Simulation summary

r²SCAN+rVV10 predicts that Cr₂MnAs₂ (Imm2, no. 44) has a largest atomic magnetic moment of 3.83 μ_B, a magnetization of 0.00 T, a magnitude of the spin polarisation of the Fermi-level density of states of 0.00 % and an energy of the lowest non-ferromagnetic order relative to the ferromagnetic state of -244 meV per magnetic atom.